KVHCl2 in Cmcm by r2SCAN+U+rVV10 → atomic volume 20.7 Å³ per atom
cesium hexachloroniobate(V) (CsNbCl6) in R-3 by r2SCAN+rVV10 → atomic volume 28.1 Å³ per atom
HfTaC2 in P4/mmm, 1 + 1 superlattice by r2SCAN → atomic volume 11.7 Å³ per atom
LaRu2GeAs in I4mm by r2SCAN → atomic volume 18.7 Å³ per atom
CrMnGaC in R3m by PBE → atomic volume 11.2 Å³ per atom
CaLa3Si4 in Amm2 by r2SCAN → atomic volume 25.4 Å³ per atom
CoNiGeSi in Pmc21 by MACE-MPA-0 (machine-learned potential) → atomic volume 12.6 Å³ per atom
Ta3InC in Pm-3m by LDA → atomic volume 15.6 Å³ per atom